According to r²SCAN and HSE06, SnGeMoO6 (space group P42nm) has a highest electromechanical coupling k² in the thickness-shear mode of 0.1 %, a maximum effective transverse piezoelectric coefficient e31,f of 0.14 C/m2 and a largest energy harvesting figure of merit e31,f²/ε of 0.15 GPa.

At the r²SCAN+rVV10 and r²SCAN level, defect chalcopyrite CdGa₂Te₄ (space group I4̄, no. 82) shows a highest electromechanical coupling k² in the thickness-shear mode of 0.5 %, a maximum effective transverse piezoelectric coefficient e31,f of 0.11 C/m2 and a largest energy harvesting figure of merit e31,f²/ε of 0.13 GPa.

According to r2SCAN, monoclinic BeS₂Zn (space group Cm, no. 8) has a highest electromechanical coupling k² in the thickness-shear mode of 0.1 %, a maximum effective transverse piezoelectric coefficient e31,f of 0.06 C/m2 and a largest energy harvesting figure of merit e31,f²/ε of 0.04 GPa.

According to r²SCAN+rVV10 and r²SCAN, monoclinic Ag₂BaS₂Se₂Sn (space group C2, no. 5) has a highest electromechanical coupling k² in the thickness-shear mode of 2.2 %, a maximum effective transverse piezoelectric coefficient e31,f of 0.25 C/m2 and a largest energy harvesting figure of merit e31,f²/ε of 0.61 GPa.

At the r²SCAN+U and HSE06 level, orthorhombic CrO₆WY (space group Pna2₁, no. 33) shows a highest electromechanical coupling k² in the thickness-shear mode of 1.3 %, a maximum effective transverse piezoelectric coefficient e31,f of 0.47 C/m2 and a largest energy harvesting figure of merit e31,f²/ε of 1.6 GPa.

At the r2SCAN level, BiAlTeO6 (space group P312) shows a highest electromechanical coupling k² in the thickness-shear mode of 0.0 %, a maximum effective transverse piezoelectric coefficient e31,f of 0.11 C/m2 and a largest energy harvesting figure of merit e31,f²/ε of 0.07 GPa.